{"compound": "tetragonal LaMgGe₂", "space_group": "No. 141", "method": "r²SCAN", "E above hull [meV/atom]": 9, "cohesive energy Ec [eV per atom]": 4.04, "DOS at EF [per eV per atom]": 0.23, "unrenormalized Sommerfeld coefficient γ0 [mJ/(mol K²)]": 2.20, "ρ [g/cc]": 5.59}
{"compound": "ZrTiNSe", "space_group": "R3m", "method": "PBEsol+DMFT", "Sommerfeld coefficient γ [mJ/(mol K²)]": 6.056}
{"compound": "trigonal NbV₂Se₂S₄", "space_group": "No. 156", "method": "r2SCAN+rVV10", "E above hull [meV/atom]": 115, "cohesive energy Ec [eV per atom]": 4.80, "DOS at EF [per eV per atom]": 0.18, "unrenormalized Sommerfeld coefficient γ0 [mJ/(mol K²)]": 3.69, "ρ [g/cc]": 4.47}
{"compound": "L12 PtCu₃", "method": "PET-OMAD-S (machine-learned potential)", "wavenumber of the lowest-lying optical phonon at the Brillouin zone centre (negative if imaginary) [cm^-1]": 134.4, "coefficient of linear expansion at 300 K averaged over the three principal axes [×10⁻⁶ K⁻¹]": 13.64, "thermodynamic Grüneisen parameter γth at 300 K": 2.365, "isobaric heat capacity at 300 K [J/(mol K)]": 97.64, "entropy at 298.15 K [J/(mol K)]": 139.64}
{"compound": "tetragonal Rh₂IrSb", "space_group": "No. 139", "method": "PBEsol+DMFT", "Sommerfeld coefficient γ [mJ/(mol K²)]": 17.832}
{"compound": "orthorhombic ZrNi₂Si₂", "space_group": "No. 69", "method": "PBEsol+DMFT", "Sommerfeld coefficient γ [mJ/(mol K²)]": 6.285}
{"compound": "monoclinic ordered Y₃PTe₁.₅Se₀.₅", "space_group": "No. 12", "method": "r2SCAN+rVV10", "E above hull [meV/atom]": 8, "cohesive energy Ec [eV per atom]": 5.45, "DOS at EF [per eV per atom]": 0.32, "unrenormalized Sommerfeld coefficient γ0 [mJ/(mol K²)]": 4.50, "ρ [g/cc]": 5.65, "E_form (SOC) [eV per atom]": -1.829}
{"compound": "orthorhombic Sc₅Ni₂Al₄", "space_group": "No. 55", "method": "r²SCAN", "E above hull [meV/atom]": 0.0, "cohesive energy Ec [eV per atom]": 4.55, "DOS at EF [per eV per atom]": 0.60, "unrenormalized Sommerfeld coefficient γ0 [mJ/(mol K²)]": 15.4, "ρ [g/cc]": 3.82}
{"compound": "CuGeON", "space_group": "Pmc21", "method": "r²SCAN", "S_vib at 50 K [J/(mol K)]": 6.8, "S_vib at 100 K [J/(mol K)]": 23.6, "S_vib at 200 K [J/(mol K)]": 55.6, "S_vib at 298 K [J/(mol K)]": 82.0, "S_vib at 600 K [J/(mol K)]": 139.6, "S_vib at 1000 K [J/(mol K)]": 187.6}
{"compound": "monoclinic Ni₂GaS₃", "space_group": "No. 8", "method": "PBEsol+DMFT", "Sommerfeld coefficient γ [mJ/(mol K²)]": 11.106}
{"compound": "monoclinic Ba₈Ga₂Ge", "space_group": "No. 12", "method": "r²SCAN", "E above hull [meV/atom]": 38, "cohesive energy Ec [eV per atom]": 2.67, "DOS at EF [per eV per atom]": 0.48, "unrenormalized Sommerfeld coefficient γ0 [mJ/(mol K²)]": 12.4, "ρ [g/cc]": 4.58}
{"compound": "cubic Cd₃SnSe₄", "space_group": "No. 221", "method": "GGA-PBEsol", "coefficient of linear expansion at 300 K averaged over the three principal axes [×10⁻⁶ K⁻¹]": 19.23, "thermodynamic Grüneisen parameter γth at 300 K": 2.235, "isobaric heat capacity at 300 K [J/(mol K)]": 203.84, "entropy at 298.15 K [J/(mol K)]": 357.12}
{"compound": "tetragonal CsMg₄As₃", "space_group": "No. 123", "method": "r²SCAN", "wavenumber of the lowest-lying optical phonon at the Brillouin zone centre (negative if imaginary) [cm^-1]": 41.74, "coefficient of linear expansion at 300 K averaged over the three principal axes [×10⁻⁶ K⁻¹]": 19.55, "linear thermal expansion coefficient perpendicular to the c axis at 300 K [×10⁻⁶ K⁻¹]": 15.31, "αc at 300 K [×10⁻⁶ K⁻¹]": 28.02, "thermodynamic Grüneisen parameter γth at 300 K": 1.173, "isobaric heat capacity at 300 K [J/(mol K)]": 189.52}
{"compound": "rhombohedral iron sesquisulfide (Fe2S3)", "space_group": "No. 167", "method": "PBEsol+DMFT", "Sommerfeld coefficient γ [mJ/(mol K²)]": 7.055}
{"compound": "IrRh3", "space_group": "Pm-3m", "system": "(111) surface, 6.6 Å film", "method": "PBEsol+DMFT", "Sommerfeld coefficient γ [mJ/(mol K²)]": 21.048}
{"compound": "tetragonal magnesium indate (MgIn2O4)", "space_group": "No. 91", "method": "r²SCAN", "S_vib at 50 K [J/(mol K)]": 7.7, "S_vib at 100 K [J/(mol K)]": 30.8, "S_vib at 200 K [J/(mol K)]": 85.4, "S_vib at 298 K [J/(mol K)]": 134.4, "S_vib at 600 K [J/(mol K)]": 240.1, "S_vib at 1000 K [J/(mol K)]": 325.5}
{"compound": "TaW2B", "space_group": "Cmcm", "method": "r2SCAN, harmonic", "r2SCAN upper-to-lower edge frequency ratio of the lowest phonon band gap (1 if no gap)": 2.18, "zero-point energy (r2SCAN) [meV/atom]": 50.8, "S_vib(298 K, r2SCAN) [J/(mol K)]": 101.2}
{"compound": "amorphous Ge15Te50Se35", "method": "r2SCAN+rVV10", "remark": "a learned potential made the glass", "vibrational entropy at 300 K [k_B per atom]": 5.57, "zero-point vibrational energy [meV/atom]": 22.1}
{"compound": "hexagonal BaAgSb", "space_group": "No. 194", "method": "r2SCAN+rVV10, harmonic", "ratio of the frequencies just above and just below the lowest phonon gap in r2SCAN (1 for a gapless spectrum)": 1.07, "zero-point energy (r2SCAN) [meV/atom]": 17.0, "S_vib(298 K, r2SCAN) [J/(mol K)]": 142.5}
{"compound": "tetragonal ZrTiZn", "space_group": "No. 129", "method": "PBEsol+DMFT", "Sommerfeld coefficient γ [mJ/(mol K²)]": 8.883}
{"compound": "tetragonal Y₂MgPt₃Ge₄", "space_group": "No. 115", "method": "r²SCAN", "E above hull [meV/atom]": 49, "cohesive energy Ec [eV per atom]": 5.14, "DOS at EF [per eV per atom]": 0.30, "unrenormalized Sommerfeld coefficient γ0 [mJ/(mol K²)]": 7.0, "ρ [g/cc]": 9.57, "E_form (SOC) [eV per atom]": -0.879}
{"compound": "Sr3MnAs3", "space_group": "Pnma", "method": "r2SCAN+rVV10", "Cv(50 K) [J/(mol K)]": 71.4, "Cv(100 K) [J/(mol K)]": 131.6, "Cv(200 K) [J/(mol K)]": 161.7, "Cv(298 K) [J/(mol K)]": 168.7, "Cv(600 K) [J/(mol K)]": 172.9, "Cv(1000 K) [J/(mol K)]": 174.3}
{"compound": "hexagonal SrAu₄Zn₆", "space_group": "No. 187", "method": "r2SCAN, harmonic, at constant volume", "harmonic heat capacity at 298 K by r2SCAN [J/(mol K)]": 267}
{"compound": "orthorhombic LuCoIn₂", "space_group": "No. 63", "system": "double counting: fixed, bands: r2scan, kelvin: 600", "method": "r2SCAN+DMFT at 600 K with a fixed double counting", "minimum of the magnetic-ion character at the VBM and at the CBM (DMFT, 0 if gapless or if the gap is set by a wide band) [%]": 0.00, "electronic heat capacity coefficient by DMFT [mJ/(mol K²)]": 9.6}